Computed values

YOF (P21/c), S on F's site by HSE (remark: further charges may be stable) -> transition level above valence band (+3/+1) 1.67 eV, transition level below conduction band (+3/+1) 4.98 eV, transition level above valence band (+1/-1) 1.92 eV, transition level below conduction band (+1/-1) 4.74 eV
CaGa2P2 (P63/mmc), Si on P's site by r2SCAN with HSE06 band edges -> transition level above valence band (0/-1) 0.01 eV, transition level below conduction band (0/-1) 0.75 eV
theta-Al<sub>2</sub>O<sub>3</sub>, V<sub>Al</sub>-Ga<sub>Al</sub> by PBE0 -> transition level above valence band (+1/0) 0.73 eV, transition level above valence band (0/-1) 1.55 eV, transition level above valence band (-1/-2) 1.96 eV
monoclinic ZrO<sub>2</sub>, Si<sub>Zr</sub>-Ga<sub>Zr</sub> by PBE0 (remark: some electrons of Ga_Zr–Si_Zr(-3) may be the host's own; the host may rearrange around Ga_Zr–Si_Zr(-3); a level of Ga_Zr–Si_Zr may be missing) -> transition level above valence band (-1/-3) 5.50 eV
N5 Si3 Y1 (P2<sub>1</sub>2<sub>1</sub>2<sub>1</sub>), Si<sub>i</sub> defect by r2SCAN with HSE06 band edges -> transition level above valence band (+4/+2) 1.86 eV, transition level below conduction band (+4/+2) 3.29 eV, transition level above valence band (+2/+1) 2.51 eV, transition level below conduction band (+2/+1) 2.63 eV, transition level above valence band (+1/0) 3.22 eV, transition level below conduction band (+1/0) 1.93 eV
YAgTe2 (P-421m), interstitial H by r2SCAN+rVV10 with HSE06 band edges -> transition level above valence band (+1/-1) 0.66 eV, transition level below conduction band (+1/-1) 0.79 eV
amorphous Ga2O3, H on O's site, mean over sites by HSE (remark: this method failed its lab check; a learned potential made the glass) -> transition level above valence band (0/-1) 3.24 eV, transition level below conduction band (0/-1) 0.52 eV, transition level above valence band (+1/-1) 3.76 eV, transition level below conduction band (+1/-1) -0.01 eV
Bi1 In2 Se4 (P4/nnc), H<sub>i</sub> defect by HSE -> transition level above valence band (+1/0) 1.44 eV, transition level below conduction band (+1/0) 0.85 eV, transition level above valence band (0/-1) 1.70 eV, transition level below conduction band (0/-1) 0.59 eV
diamond cubic Si (Fd-3m), In on Si's site next to Te on Si's site by HSE -> transition level above valence band (+1/0) 1.06 eV, transition level below conduction band (+1/0) 0.08 eV
Au1 P1 S4 (P-1), Ho<sub>Au</sub> defect, Wyckoff site 1h, x = 0.5, y = 0.5, z = 0.5 by DD-RSH-CAM (remark: 4f levels left out) -> transition level above valence band (+1/0) 0.44 eV, transition level below conduction band (+1/0) 1.98 eV, transition level above valence band (0/-1) 1.94 eV, transition level below conduction band (0/-1) 0.49 eV, transition level above valence band (-1/-2) 2.14 eV, transition level below conduction band (-1/-2) 0.29 eV
Bi1 Rh1 Se1 (P2<sub>1</sub>3), P<sub>Se</sub> defect by HSE -> transition level above valence band (0/-1) 0.00 eV, transition level below conduction band (0/-1) 0.70 eV
wurtzite-stannite Cu<sub>2</sub>HgGeS<sub>4</sub> (Pmn2<sub>1</sub>), Cu<sub>Ge</sub> defect by HSE (remark: further charges may be stable) -> transition level above valence band (-1/-2) 0.76 eV, transition level below conduction band (-1/-2) 0.42 eV
GaAl3O6 (R-3), O vacancy, site 18f at 0.0 0.31 0.13 by DD-RSH-CAM (remark: further charges may be stable) -> transition level above valence band (+2/+1) 4.89 eV, transition level below conduction band (+2/+1) 3.83 eV, transition level above valence band (+1/0) 5.30 eV, transition level below conduction band (+1/0) 3.42 eV
Ca1 O5 Sr4 (I4/m), V<sub>Sr</sub> defect by HSE -> transition level above valence band (-1/-2) 0.81 eV, transition level below conduction band (-1/-2) 4.07 eV
Ge7 Sn1 Te8 (R3m), V<sub>Ge</sub> defect, Wyckoff position 3a (0, 0, 0.5) by HSE -> transition level above valence band (0/-1) 0.00 eV, transition level below conduction band (0/-1) 0.56 eV, transition level above valence band (-1/-2) 0.00 eV, transition level below conduction band (-1/-2) 0.56 eV
M-type YTaO<sub>4</sub>, Cl<sub>O</sub> defect, 8f (0.16, 0.29, 0.66) by HSE (remark: further charges may be stable) -> transition level above valence band (+1/-1) 4.50 eV, transition level below conduction band (+1/-1) 1.22 eV
Ag2 O3 Se1 (P2<sub>1</sub>/c), V<sub>O</sub> defect, 4e (0.31, 0.22, 0.81) by DD-RSH-CAM (remark: further charges may be stable; From another starting structure this defect rearranged the whole cell, so a lower form exists, its energies are upper limits, and its levels may be wrong) -> transition level above valence band (+2/+1) 1.93 eV, transition level below conduction band (+2/+1) 2.67 eV, transition level above valence band (+1/0) 2.45 eV, transition level below conduction band (+1/0) 2.15 eV
CuPt-ordered InGaP<sub>2</sub> (R3m), H<sub>i</sub> defect by HSE -> transition level above valence band (+1/-1) 1.20 eV, transition level below conduction band (+1/-1) 0.29 eV
Tb3WO6(BO3) (P63), Nb on W's site by HSE (remark: further charges may be stable; 4f levels left out) -> transition level above valence band (+1/-1) 1.36 eV, transition level below conduction band (+1/-1) 3.50 eV
yttrium aluminium monoclinic (Y<sub>4</sub>Al<sub>2</sub>O<sub>9</sub>), Y<sub>i</sub> defect by HSE -> transition level above valence band (0/-1) 5.54 eV, transition level below conduction band (0/-1) 0.58 eV, transition level above valence band (-1/-3) 6.12 eV, transition level below conduction band (-1/-3) 0.01 eV
Cd1 O1 (Fm-3m), F<sub>O</sub> defect by r2SCAN with HSE06 band edges (remark: Its formation energy is below zero at every Fermi level, so either the crystal takes up this defect in bulk, or a competing phase that would limit it isn't listed) -> transition level above valence band (+1/0) 0.89 eV, transition level below conduction band (+1/0) 0.01 eV
SrCaMgSbAs (Cmc21), Ni on Mg's site by HSE -> transition level above valence band (0/-1) 0.62 eV, transition level below conduction band (0/-1) 0.94 eV
chalcopyrite BeGeN<sub>2</sub>, V<sub>Ge</sub> defect by r2SCAN with HSE06 band edges -> transition level above valence band (-3/-4) 3.84 eV, transition level below conduction band (-3/-4) 0.62 eV
Ga1 Nb1 O4 (C2/m), Ga<sub>i</sub> defect by HSE (remark: further charges may be stable) -> transition level above valence band (+3/+1) 2.82 eV, transition level below conduction band (+3/+1) 2.30 eV, transition level above valence band (+1/-1) 4.62 eV, transition level below conduction band (+1/-1) 0.50 eV
monoclinic HfO2 (P21/c), C on O's site next to interstitial Cu by r²SCAN (remark: C_O–Cu_i(+5) may not be converged; the host may rearrange around C_O–Cu_i(+4); a level of C_O–Cu_i may be missing) -> transition level above valence band (+5/+4) 1.73 eV
Ga6 O14 Sr5 (P2<sub>1</sub>/c), Dy<sub>Sr</sub> defect, 4e (0.16, 0.09, 0.47) by HSE (remark: 4f levels left out) -> transition level above valence band (+1/0) 4.72 eV, transition level below conduction band (+1/0) 0.04 eV, transition level above valence band (0/-1) 4.74 eV, transition level below conduction band (0/-1) 0.02 eV
melt-quenched amorphous AlN, Ti<sub>i</sub> defect, site-averaged by HSE (remark: this method failed its lab check in oxides; a learned potential made the glass) -> transition level above valence band (+3/+2) 1.41 eV, transition level below conduction band (+3/+2) 2.10 eV, transition level above valence band (+2/+1) 2.33 eV, transition level below conduction band (+2/+1) 1.19 eV, transition level above valence band (+1/0) 2.67 eV, transition level below conduction band (+1/0) 0.84 eV
gudmundite (FeSbS), V<sub>S</sub> defect by r2SCAN with HSE06 band edges -> transition level above valence band (+1/0) 0.63 eV, transition level below conduction band (+1/0) 0.68 eV, transition level above valence band (0/-1) 0.75 eV, transition level below conduction band (0/-1) 0.56 eV, transition level above valence band (-1/-2) 1.14 eV, transition level below conduction band (-1/-2) 0.17 eV
Mg3Sb2 (P-3m1), Tm on Mg's site, site 1a at 0 0 0 by r2SCAN+rVV10 with HSE06 band edges (remark: 4f levels left out) -> transition level above valence band (+1/0) 0.59 eV, transition level below conduction band (+1/0) 0.03 eV
Li5 O5 Ta1 (C2/m), V<sub>Ta</sub> defect by HSE -> transition level above valence band (0/-1) 1.91 eV, transition level below conduction band (0/-1) 3.46 eV, transition level above valence band (-1/-2) 2.21 eV, transition level below conduction band (-1/-2) 3.16 eV, transition level above valence band (-2/-3) 2.59 eV, transition level below conduction band (-2/-3) 2.77 eV
KPt2S3 (R-3m), P on S's site by HSE -> transition level above valence band (+1/0) 0.57 eV, transition level below conduction band (+1/0) 1.55 eV, transition level above valence band (0/-1) 1.19 eV, transition level below conduction band (0/-1) 0.92 eV
rock-salt RbH (Fm-3m), V<sub>H</sub> defect by DD-RSH-CAM -> transition level above valence band (+1/0) 3.67 eV, transition level below conduction band (+1/0) 2.06 eV, transition level above valence band (0/-1) 5.20 eV, transition level below conduction band (0/-1) 0.54 eV